Crystal; Space group; Functional; Remark; Result
hexagonal Hf2VN4; P63/mmc; r2SCAN+rVV10; -; conventional cell volume (14 atoms) 161.1 Å³
demicheleite-(I) (bismuth sulfoiodide); Pnma; r²SCAN; -; conventional cell volume (Z = 4) 393.8 Å³
BaSrTi2O6; Fm-3m; WC; -; "conventional cell volume 490.2 Å³; number of atoms in the cell 40"
cubic ScRhCuSi; F-43m; optB88-vdW; -; conventional cell volume (16 atoms) 233.3 Å³
cubic KF (potassium fluoride); Fm-3m; B3LYP; -; "conventional cell volume 157.0 Å³; number of formula units Z 4"
cubic LiCu3ZrS4; P-43m; r²SCAN; -; conventional cell volume (9 atoms) 175.0 Å³
hexagonal germanium dioxide; -; MACE-MPA-0 (machine-learned potential); -; conventional cell volume (Z = 3) 129.3 Å³
tetragonal YBa2Cu3O6; -; MACE-MPA-0 (machine-learned potential); -; conventional cell volume (12 atoms) 185.0 Å³
orthorhombic Sc3RhGaAl2SnGe; Ima2; GGA-PBEsol; -; "conventional cell volume 646.2 Å³; number of atoms in the cell 36"
wilkmanite (trinickel tetraselenide); -; GGA-PBEsol; -; conventional cell volume (Z = 2) 223.4 Å³
orthorhombic Mg2LaYZn4In2; C222; PET-OMat-S (machine-learned potential); -; "conventional cell volume 441.8 Å³; number of atoms in the cell 20"
monoclinic Hf2TiNbN4; P2/m; r²SCAN; -; "conventional cell volume 86.98 Å³; number of formula units Z 1"
Ba4N2Se; Cmcm; PET-OMat-S (machine-learned potential); -; conventional cell volume (28 atoms) 828.6 Å³
tetragonal Ba2V5SbAs4; I4/m; r²SCAN; -; "conventional cell volume 1173 Å³; number of atoms in the cell 48"
rhombohedral Hg2Zn3S3Te2; R3m; SG4; -; "conventional cell volume (hexagonal axes) 746.8 Å³; number of atoms in the cell 30; volume per atom 24.89 Å³"
rhombohedral PbHg3S2Te2; R3m; r²SCAN; -; conventional cell volume (hexagonal axes, Z = 3) 788.0 Å³
orthorhombic Cs2Cd3S4; Ibam; r²SCAN; -; conventional cell volume (36 atoms) 1076 Å³
hexagonal MgPbSSe; P-6m2; SevenNet-0 (machine-learned potential); -; "conventional cell volume 191.4 Å³; number of formula units Z 2"
monoclinic Cu2NpBr6; P21/c; r2SCAN+U+rVV10; -; "conventional cell volume 520.4 Å³; number of atoms in the cell 18"
hexagonal La2PtSe; P63/mmc; r²SCAN; -; conventional cell volume (Z = 2) 231.1 Å³
trigonal Au3IrOF4; P-3; r²SCAN; -; conventional cell volume (Z = 6) 803.0 Å³
cubic K3ScCl6; Fm-3m; BLYP; -; "conventional cell volume 1308 Å³; number of formula units Z 4"
orthorhombic YNi2C2; Fddd; HSE06; -; conventional cell volume (Z = 8) 453.5 Å³
tetragonal In4NPAs2; P-4m2; PET-OMAD-S (machine-learned potential); -; "conventional cell volume 190.6 Å³; number of atoms in the cell 8; volume per atom 23.83 Å³"
CaMg2MnSe4; Fmmm; MACE-MPA-0 (machine-learned potential); -; "conventional cell volume 709.9 Å³; number of atoms in the cell 32"
triclinic La2Ta2(TeO4)(PO4)4(SO4); P1; HSEsol; -; "conventional cell volume (Z = 1) 539.9 Å³; volume per atom 15.88 Å³"
tetragonal Ca2TeS; P4/mmm; PET-OMAD-S (machine-learned potential); -; "conventional cell volume 107.9 Å³; number of atoms in the cell 4"
tetragonal Na2YGaS4; I-4; PET-OMAD-S (machine-learned potential); doubtful: it relaxed to a cell whose proportions differ from the given one's by over 8%; "conventional cell volume 405.2 Å³; number of atoms in the cell 16; volume per atom 25.33 Å³"
CaF2-type nickel disilicide; -; r2SCAN+rVV10; -; "conventional cell volume (12 atoms) 155.2 Å³; volume per atom 12.94 Å³"
orthorhombic Cs2NaLiZn2Se4; C222; vdW-DF2; -; "conventional cell volume (20 atoms) 596.9 Å³; volume per atom 29.85 Å³"
monoclinic Fe5NiC2; C2; GGA-PBEsol; -; "conventional cell volume (16 atoms) 152.8 Å³; volume per atom 9.552 Å³"
V3PtRh4; Amm2; GGA-PBEsol; -; conventional cell volume (16 atoms) 214.1 Å³